First-principles data

τ-MnAl in P4/mmm
functional: r2SCAN meta-GGA
rms displacement of Mn along c at 298 K: 0.071 Å
rms vibrational amplitude of manganese in a direction perpendicular to c at 298 K: 0.067 Å
rms displacement of Al along c at 298 K: 0.074 Å
rms vibrational amplitude of aluminum in a direction perpendicular to c at 298 K: 0.069 Å

ZrCuAl2 in P4/mmm, no. 123
functional: HISS
remark: without LO-TO splitting
maximum zone-center phonon frequency (no LO-TO splitting): 353 1/cm

In3GaSb4 in P-43m, no. 215, for T = 600 K
functional: r²SCAN+rVV10
ω at 50% κph accumulation: 30 1/cm
ω at 90% κph accumulation: 75 1/cm

PrNdO2Cl2 in P4mm, no. 99
functional: r2SCAN meta-GGA
energy separation ΔE to the next valence band: 0.00 eV

ZrPtSi in P63mc, no. 186
functional: r2SCAN meta-GGA
formation enthalpy: -1.14 eV per atom

Bi4In2S9 in P-3c1, no. 165, Bi monovacancy, 4d (1/3, 2/3, z) with z = 0.02, growth limit where the defect's ΔHf is lowest
functional: r²SCAN+rVV10 with HSE06 band edges
remark: further charges may be stable
energy of defect formation with the Fermi level at the gap centre: 0.46 eV

MgZn3Ga in P21/m, no. 11
functional: r2SCAN meta-GGA
Vzz at the Mg nucleus: 1.09 ×10²¹ V/m²
electric field gradient asymmetry η at the magnesium nucleus: 0.15
unsigned quadrupole coupling constant (QCC) of Mg: 5.23 MHz
highest NQR transition frequency for Mg: 1.56 MHz
Vzz at the Ga nucleus: 6.27 ×10²¹ V/m²
electric field gradient asymmetry η at the gallium nucleus: 0.57

BaPtZnSn2 in P4/nmm, no. 129, neutral Sn monovacancy, 2c site (0.25, 0.25, 0.86), under Sn-rich conditions
functional: r2SCAN meta-GGA
remark: ends as Zn on Sn's site beside a vacancy of Zn
E_form: 1.42 eV

SrMg5Sb4 in P-3m1
functional: r²SCAN+rVV10
shortest Mg–Sb distance: 2.83 Å
shortest Sr–Sb distance: 3.36 Å

Ba2ScBiN6 in P4/mmm, no. 123, uniaxially strained by +2.4% along [110]
functional: HISS
DOS within ~0.2 eV of EF: 0.533 states/eV per atom
energy difference ΔE with respect to the unstrained lattice: -2.838 meV atom⁻¹
σ (uniaxial, tension positive): -1.212 GPa

R-3m KSmS2(0001) on I-42m Ag2BaGeS4(100)
functional: r²SCAN+rVV10 with HSE06 band edges
remark: 4f levels left out
valence band offset Ev(KSmS2) − Ev(Ag2BaGeS4): 1.34 eV
conduction band offset Ec(KSmS2) − Ec(Ag2BaGeS4): 2.80 eV

Ba2Pd4GaSn in P-3m1, no. 164
functional: r2SCAN meta-GGA
plasma frequency ωp: 4.87 eV
root-mean-square Fermi velocity: 6.61 ×10⁵ m/s
ρλ: 14.8 ×10⁻¹⁶ Ω m²
smallest principal plasma frequency: 0.91 eV
maximum plasma frequency: 5.92 eV
ρλ product along the best axis: 10.1 ×10⁻¹⁶ Ω m²